DFT results

Calculations on hafnium tungsten oxide glass (Hf₀.₆W₀.₄O₂.₄) with r²SCAN+rVV10 (remark: a learned potential made the glass; the cells have voids; this method failed its lab check; its conductivities tend to be low) yield a thermal conductivity at 100 K from Allen-Feldman theory of 0.299 W m⁻¹ K⁻¹, a thermal conductivity at 150 K from Allen-Feldman theory of 0.395 W m⁻¹ K⁻¹, a thermal conductivity at 200 K from Allen-Feldman theory of 0.465 W m⁻¹ K⁻¹, a thermal conductivity at 250 K from Allen-Feldman theory of 0.518 W m⁻¹ K⁻¹, a thermal conductivity at 400 K from Allen-Feldman theory of 0.611 W m⁻¹ K⁻¹ and a thermal conductivity at 500 K from Allen-Feldman theory of 0.643 W m⁻¹ K⁻¹. Calculations on Si-Ba-O glass (cation ratio Si:Ba = 84:16) with r²SCAN+rVV10 (remark: a learned potential made the glass; this method failed its lab check; its conductivities tend to be low) yield a thermal conductivity at 600 K from Allen-Feldman theory of 0.886 W m⁻¹ K⁻¹.